DFT results

crystal & symmetry & functional & result \\
\hline
cubic CeCs$_2$I$_6$ & Fm-3m & r2SCAN+rVV10 & EFG tensor eigenvalue V$_{zz}$ for Cs 0.00 ×10²¹ V/m²; EFG tensor eigenvalue V$_{zz}$ for Ce 0.00 ×10²¹ V/m²; EFG tensor eigenvalue V$_{zz}$ for I 8.12 ×10²¹ V/m²; quadrupole asymmetry parameter for iodine 0.00; size of the I NMR quadrupolar coupling C$_Q$ 135 MHz; highest NQR transition frequency for I 40.5 MHz \\
orthorhombic ScZr$_3$ & Pmmn & r2SCAN meta-GGA & EFG tensor eigenvalue V$_{zz}$ for Sc 1.96 ×10²¹ V/m²; quadrupole asymmetry parameter for scandium 0.18; size of the Sc NMR quadrupolar coupling C$_Q$ 10.4 MHz; highest NQR transition frequency for Sc 2.23 MHz \\